Computed values

MgZn3O4 in Pm, #6; PBEsol+U; unit cell volume: 90.59 Å³; number of atoms in the cell: 8; volume per atom: 11.32 Å³
ScPaHf23Si7O64 in P1, #1; r²SCAN; volume of the unit cell (96 atoms): 1027 Å³; volume per atom: 10.70 Å³
BaAgAsO4 in Cmcm; vdW-DF-cx; unit cell volume (Z = 4): 471.7 Å³
HgCd2F6 in I4/mmm, #139; r2SCAN+rVV10; volume of the unit cell: 238.5 Å³; number of atoms in the cell: 18